- triclinic tungsten(VI) oxide (space group P1̄): r2SCAN elongation ratio of the Wulff shape 1.33, degree of flatness of the equilibrium particle shape 1.39, Wulff area fraction of the main facet family 42 %, weighted surface energy of the Wulff shape 0.634 J m-2, E_form (5 nm NP) -2.236 eV atom⁻¹, equilibrium crystal shape (ECS) sphericity Ψ 0.83
- SrRhPdSb₂ (space group P4/nmm): r2SCAN strontium 4d density of states at the Fermi energy per eV per strontium atom 0.37, rhodium 4d density of states at the Fermi energy per eV per rhodium atom 0.52, palladium 4d density of states at the Fermi energy per eV per palladium atom 0.33, antimony 5s density of states at the Fermi energy per eV per antimony atom 0.054, antimony 5p density of states at the Fermi energy per eV per antimony atom 0.45
- Ca₂YHfBi₄ (space group P2/m): r²SCAN+rVV10 V_zz(Y) -1.25 ×10²¹ V/m², asymmetry parameter η of the Y EFG tensor 0.70, V_zz(Hf) -3.84 ×10²¹ V/m², asymmetry parameter η of the Hf EFG tensor 0.80, abs(C_Q) for Hf 313 MHz, highest-frequency Hf NQR line 62.5 MHz
- La₂BiO₅ (space group C2): r2SCAN hole effective mass at 18° from [101̄] 3.5 m0, hole effective mass at 18° from [101] 4.3 m0, m_h* along b 12 m0
- Bi₃O₄At (space group P4/mmm): r2SCAN formation energy relative to the convex hull 26 meV per atom, density ρ 9.47 g/cm^3, formation energy with SOC -0.973 eV atom⁻¹
- Tb6Co2Ga (space group Immm): r2SCAN max. spin moment in a sphere (excl. 4f moments) 0.89 Bohr magnetons
- Sc₂Pd₂Pb (space group P4/mbm), point defect Zn_Pb, 1 in every 6 substituted: r²SCAN+SOC mean density of states in a window of roughly ±0.4 eV centred on E_F 0.542 states/eV per atom
- Ca₃Ga₅ (space group Cmcm): r2SCAN mean imaginary dielectric constant ε₂ due to interband transitions at wavelengths of 800 to 2500 nm 24
- CuGePS (space group R3m): r²SCAN + SOC (remark: The undoped crystal's own electrons and holes change the coefficient by 10 μV/K or more up to 10¹⁹ per cm³ at 300 K, up to 10²⁰ at 600 K and up to 10²⁰ at 900 K, and the second set's often at heavier doping and lower temperature too. Those values, of which some even have their sign reversed, hang on the gap, and on giving electrons and holes the same relaxation time. r2SCAN usually makes a gap too narrow. HSE06 gives these bands a gap of 0.63 eV) carrier concentration n = p in the undoped material at 300 K 9.7e+18 per cm³, carrier concentration n = p in the undoped material at 600 K 4.2e+19 per cm³, carrier concentration n = p in the undoped material at 900 K 9.5e+19 per cm³
- Gd₃CuO₆ (space group P1̄): r2SCAN formation energy relative to the convex hull 14 meV per atom, atomisation energy per atom 6.27 eV atom⁻¹, density ρ 7.85 g/cm^3
- RbPb₂NpCl₈ (space group Pmmm): r²SCAN+rVV10 electron effective mass for density of states calculations 12 m0, 300 K effective density of conduction-band states N_C 1e+21 per cm³, gap to the next-higher conduction band in the same spin channel 0.01 eV, energy of the opposite-spin conduction band minimum above the CBM 0.05 eV, hole effective mass m_p* 17 m0, effective hole mass for density of states calculations 11 m0
- silver orthoperiodate (space group R3̄c): revPBE+D3 enthalpy of formation -0.10 eV atom⁻¹
- ScVPt₆ (space group P4/mmm): r2SCAN maximum spin moment within an atomic sphere 1.43 Bohr magnetons
- CaTm₂S₄ (space group Pnma): r2SCAN effective mass of holes in the c direction 0.36 m0, m_h* (∥ a) 1.6 m0, m_h* along b 2.8 m0
- Cu₂As (space group P4/nmm): r2SCAN (remark: metallic, and in good metals electrons carry most of the heat) electron thermal conductivity k_e at 300 K (WF law) 54 W/mK, Pugh's ductility index (B/G) 3.77, longitudinal speed of sound 4.51 km/s, v_t 2.00 km/s, average sound velocity 2.25 km/s, θ_D 278 K, κ_min 0.81 W/mK
- copper cobalt tin sulfide (space group I4̄2m): PBEsol (remark: the same as without the splitting, since it is a metal in PBEsol) NAC-corrected ω_max at Γ 335 cm^-1